Computed values

| formula | symmetry | functional | remark | result |
|---|---|---|---|---|
| In₂MgS₄ | P4̄2m | PET-OMat-S (machine-learned potential) | - | unit cell volume (Z = 1) 181.7 Å³ |
| LiC2HO2 | P-1 | GGA-PBEsol | - | unit cell volume 116.9 Å³; number of formula units Z 2 |
| Cu₂Co₃ | C2/m | MEAM (force field) | - | unit cell volume 115.6 Å³; number of atoms in the cell 10; volume per atom 11.56 Å³ |
| Li4Rh2MgPb | R3m | GGA-PBE | - | unit cell volume (hexagonal axes) 383.8 Å³; number of formula units Z 3 |
| VFeCa₂O₆ | P4/mmm | SevenNet-0 (machine-learned potential) | - | unit cell volume 114.7 Å³; number of formula units Z 1 |
| tetragonal ReCsO₄ | I4₁/amd | vdW-DF | - | unit cell volume 543.0 Å³; number of atoms in the cell 24 |
| BaGe | Cmcm | GGA-PBE | - | unit cell volume (8 atoms) 270.4 Å³ |
| VNiF₄ | Cmmm | r2SCAN+U | - | unit cell volume 141.5 Å³; number of formula units Z 2; volume per atom 11.79 Å³ |
| AsS | C2/c | CHGNet 0.3.0+D3(BJ) (machine-learned potential) | doubtful: it relaxed to a cell whose proportions differ from the given one's by over 8% | unit cell volume 687.0 Å³; number of formula units Z 16 |
| Ti₃N | P6₃22 | HSE | - | unit cell volume 108.5 Å³; number of formula units Z 2 |
| IrBaK₂O₅ | Immm | r²SCAN | - | unit cell volume (18 atoms) 285.9 Å³; volume per atom 15.88 Å³ |
| Al₂PdRu | Cmmm | r²SCAN | - | unit cell volume (8 atoms) 109.3 Å³ |